Computed values

tetragonal LaLiMo2O8 (I-4)
functional: r2SCAN meta-GGA
electron mass (in the ab plane): 2.8 m_e

K3GaS3 (C2/m)
functional: r²SCAN+rVV10
electron mass (at 21° from [101]): 0.34 m_e
electron mass (along b): 0.37 m_e
electron mass (at 13° from [10−1]): 0.39 m_e

monoclinic Ba4LiO12Pu3 (C2/m)
functional: r2SCAN meta-GGA
electron mass (at 8° from [10−1]): 7.4 m_e
electron mass (at 2° from [101]): 15 m_e
electron mass (along b): 24 m_e

orthorhombic AuF11Pd2 (Ibam)
functional: r²SCAN+rVV10
electron mass (along c): 4.6 m_e
electron mass (along b): 14 m_e
electron mass (along a): 22 m_e

triclinic C9H17NO2 (P-1)
functional: r²SCAN+rVV10
electron mass (at 21° from the normal to the ac plane): 8.0 m_e
electron mass (at 9° from a): 13 m_e
electron mass (at 10° from [1−1−1]): 23 m_e

monoclinic CuFe2Li3O6 (C2/m)
functional: r²SCAN+U
electron mass (along b): 1.9 m_e
electron mass (at 24° from [101]): 6.7 m_e

orthorhombic Cs2CuSe4V (Fddd)
functional: r²SCAN+rVV10
electron mass (along a): 1.7 m_e
electron mass (along c): 4.4 m_e
electron mass (along b): 4.9 m_e

orthorhombic F4H2Mg (Fddd)
functional: r2SCAN meta-GGA
electron mass (along a): 0.50 m_e
electron mass (along b): 0.52 m_e
electron mass (along c): 0.57 m_e